Simulation summary

Task: estimate the PET-OMAD-S (machine-learned potential) result for ordered Hg0.5Mg0.5S in P3m1, no. 156.
Answer: arithmetic mean of the Voigt and Reuss shear moduli 14.79 GPa, Hill-averaged Young's modulus 40.84 GPa, elastic constant C11 79.10 GPa, elastic constant C12 51.67 GPa, elastic constant C13 41.03 GPa and elastic constant C33 86.77 GPa

Q: What does PBEsol give for ZrRuFeGe in F-43m, no. 216?
A: The arithmetic mean of the Voigt and Reuss shear moduli is 95.37 GPa, the Hill-averaged Young's modulus is 249.4 GPa, the elastic constant C11 is 359.5 GPa, the elastic constant C12 is 144.4 GPa, the elastic constant C44 is 88.03 GPa and the Poisson's ratio (Voigt–Reuss–Hill average) is 0.308.

Task: estimate the PBEsol result for Ca2MnSbO6 in C2/m, no. 12 (remark: not the ground state).
Answer: arithmetic mean of the Voigt and Reuss shear moduli 65.18 GPa, Hill-averaged Young's modulus 170.0 GPa, maximum site-projected spin moment 3.270 μB, Poisson's ratio (Voigt–Reuss–Hill average) 0.304, isotropic aggregate V_P 6.809 km/s and speed of sound (shear waves, polycrystal) 3.613 km/s

Task: estimate the SevenNet-0 (machine-learned potential) result for AuIn4P2 in C2/m, no. 12.
Answer: arithmetic mean of the Voigt and Reuss shear moduli 14.53 GPa, Hill-averaged Young's modulus 39.73 GPa, Poisson's ratio (Voigt–Reuss–Hill average) 0.367, isotropic aggregate V_P 3.158 km/s, speed of sound (shear waves, polycrystal) 1.446 km/s and elastic-constant Debye temperature T_D 167.0 K

Q: What does MACE-MPA-0 (machine-learned potential) give for NdYIn2Al4 in P4/mmm, no. 123?
A: The arithmetic mean of the Voigt and Reuss shear moduli is 43.77 GPa, the Hill-averaged Young's modulus is 106.2 GPa, the elastic constant C11 is 108.8 GPa, the elastic constant C12 is 38.31 GPa, the elastic constant C13 is 38.53 GPa and the elastic constant C33 is 108.0 GPa.

Q: What does PET-OMat-S (machine-learned potential) give for In4GaP3Sb2 in Imm2, no. 44?
A: The arithmetic mean of the Voigt and Reuss shear moduli is 25.99 GPa, the Hill-averaged Young's modulus is 66.35 GPa, the Poisson's ratio (Voigt–Reuss–Hill average) is 0.276, the Vickers hardness predicted by an empirical model is 3.925 GPa, the isotropic aggregate V_P is 4.118 km/s and the speed of sound (shear waves, polycrystal) is 2.290 km/s.

Q: What does SevenNet-0 (machine-learned potential) give for Zr5Ni3 in P4/mmm, no. 123?
A: The arithmetic mean of the Voigt and Reuss shear moduli is 17.55 GPa, the Hill-averaged Young's modulus is 50.09 GPa, the elastic constant C11 is 135.6 GPa, the elastic constant C12 is 107.0 GPa, the elastic constant C13 is 99.37 GPa and the elastic constant C33 is 142.0 GPa.

Q: What does MACE-MPA-0 (machine-learned potential) give for Ti4CuAl5 in P-6m2, no. 187?
A: The arithmetic mean of the Voigt and Reuss shear moduli is 48.64 GPa, the Hill-averaged Young's modulus is 126.7 GPa, the elastic constant C11 is 137.0 GPa, the elastic constant C12 is 85.01 GPa, the elastic constant C13 is 75.12 GPa and the elastic constant C33 is 237.3 GPa.